First-principles data

the zirconium tungsten telluride ZrWTe4 in No. 2 was studied in r²SCAN+rVV10, where its conventional cell volume equals 1363 Å³ and its number of atoms in the cell equals 48.
Cd4Hg2SSe5 in No. 156 was studied in PBE+D3(BJ), where its conventional cell volume equals 340.5 Å³, its number of formula units Z equals 1 and its volume per atom equals 28.38 Å³.